When amorphous Sc0.28Al0.25Hf0.25Sr0.22O1.01N0.337 is calculated with r2SCAN with HSE06's shift (remark: a learned potential made the glass), the computed Tauc bandgap Eg is 3.976 eV and the refractive index n at λ = 633 nm is 2.065.
When amorphous Zr0.91Hf0.09O0.8N0.8 is calculated with r2SCAN with HSE06's shift (remark: a learned potential made the glass), the computed Tauc bandgap Eg is 3.06 eV and the refractive index n at λ = 633 nm is 2.584.
When amorphous Ge37Te39Se24 is calculated with r2SCAN with HSE06's shift (remark: a learned potential made the glass; this method failed a lab check: Tauc gap, between like materials), the computed Tauc bandgap Eg is 0.716 eV.
We ran r2SCAN with HSE06's shift on amorphous Si70Ge16Al14 oxide (remark: a learned potential made the glass) and found that its computed Tauc bandgap Eg is 6.285 eV and its refractive index n at λ = 633 nm is 1.503.
When amorphous 62.2SiO2-26.7GeO2-8.3Na2O-2.8B2O3 (mol%) is calculated with r2SCAN with HSE06's shift (remark: a learned potential made the glass), the computed Tauc bandgap Eg is 5.525 eV and the refractive index n at λ = 633 nm is 1.524.
We ran r2SCAN with HSE06's shift on amorphous As19Ge9Te54Se18 (remark: a learned potential made the glass; this method failed a lab check: Tauc gap, between like materials) and found that its computed Tauc bandgap Eg is 0.796 eV.
When amorphous 40.8Ta2O5-33.8TiO2-25.4SiO2 (mol%) is calculated with r2SCAN with HSE06's shift (remark: a learned potential made the glass), the computed Tauc bandgap Eg is 4.388 eV and the refractive index n at λ = 633 nm is 2.072.
We ran r2SCAN with HSE06's shift on amorphous Si0.93B0.07O0.519N0.964 (remark: a learned potential made the glass) and found that its computed Tauc bandgap Eg is 4.74 eV and its refractive index n at λ = 633 nm is 1.851.
We ran r2SCAN with HSE06's shift on amorphous 44.9In2O3-34.8SnO2-20.3WO3 (mol%) (remark: a learned potential made the glass) and found that its computed Tauc bandgap Eg is 3.028 eV and its refractive index n at λ = 633 nm is 2.114.
We ran r2SCAN with HSE06's shift on amorphous Al60Si21Ge10Y9 oxide (remark: a learned potential made the glass) and found that its computed Tauc bandgap Eg is 5.440 eV and its refractive index n at λ = 633 nm is 1.679.
When amorphous Ge15Se77Te8 is calculated with r2SCAN with HSE06's shift (remark: a learned potential made the glass; this method failed a lab check: Tauc gap, between like materials), the computed Tauc bandgap Eg is 1.418 eV.
When amorphous 71.1HfO2-20.5Al2O3-8.4TiO2 (mol%) is calculated with r2SCAN with HSE06's shift (remark: a learned potential made the glass), the computed Tauc bandgap Eg is 4.236 eV and the refractive index n at λ = 633 nm is 2.000.
When amorphous Si52Al36B12 oxide is calculated with r2SCAN with HSE06's shift (remark: a learned potential made the glass), the computed Tauc bandgap Eg is 6.733 eV and the refractive index n at λ = 633 nm is 1.502.
When amorphous Ta70Ti30 oxide is calculated with r2SCAN with HSE06's shift (remark: a learned potential made the glass), the computed Tauc bandgap Eg is 4.287 eV and the refractive index n at λ = 633 nm is 2.205.
When amorphous As28Ge25Se47 is calculated with r2SCAN with HSE06's shift (remark: a learned potential made the glass; this method failed a lab check: Tauc gap, between like materials), the computed Tauc bandgap Eg is 1.243 eV.
When amorphous 67Al2O3-33Ta2O5 (mol%) is calculated with r2SCAN with HSE06's shift (remark: a learned potential made the glass), the computed Tauc bandgap Eg is 4.995 eV and the refractive index n at λ = 633 nm is 1.847.